## PuLiK2Cl6 (P2_1/c)
HSE06 hybrid DFT results
computed minimum vertical gap between the valence and conduction bands: 3.68 eV

## Bi2TeS2 (R-3m)
HSE06 hybrid DFT results
computed minimum vertical gap between the valence and conduction bands: 1.80 eV
computed E_gap with SO coupling: 0.50 eV
computed direct band gap with SOC: 0.50 eV

## NaYTe4O10 (P42/nbc)
DFT (PBE) results
computed minimum vertical gap between the valence and conduction bands: 3.08 eV

## lithium borohydride monoammoniate (Pnma)
HSE06 hybrid DFT results
computed minimum vertical gap between the valence and conduction bands: 7.38 eV

## TbCsSiS4 (P2_12_12_1)
HSE06 hybrid DFT results
remark: 4f levels left out
computed minimum vertical gap between the valence and conduction bands: 3.92 eV

## Ti5Li3Na5O14 (P1)
HSE06 hybrid DFT results
computed minimum vertical gap between the valence and conduction bands: 4.97 eV
computed E_gap with SO coupling: 4.88 eV

## STGS (P321)
r2SCAN, corrected for spin-orbit coupling results
computed minimum vertical gap between the valence and conduction bands: 4.76 eV

## HgBaS2 (Pmc2_1), geometry: r2SCAN-rVV10
LC-ωPBE results
computed minimum vertical gap between the valence and conduction bands: 6.64 eV

## ZnCu2GeTe3S (Cm)
HSE06+D3 results
computed minimum vertical gap between the valence and conduction bands: 0.85 eV
computed E_gap with SO coupling: 0.53 eV
density ρ: 5.92 g/cc
E_compound − E_competing phases: 41 meV per atom

## K3YPu2Se6 (C2/m)
r2SCAN+rVV10 results
computed minimum vertical gap between the valence and conduction bands: 0.89 eV
computed E_gap with SO coupling: 0.74 eV

## Co2Rb3H9 (P6_3/mmc)
HSE06 hybrid DFT results
computed minimum vertical gap between the valence and conduction bands: 3.96 eV
computed E_gap with SO coupling: 3.94 eV

## TiICl2 (P-1)
r2SCAN+U+rVV10 results
computed minimum vertical gap between the valence and conduction bands: 1.64 eV
computed E_gap with SO coupling: 1.59 eV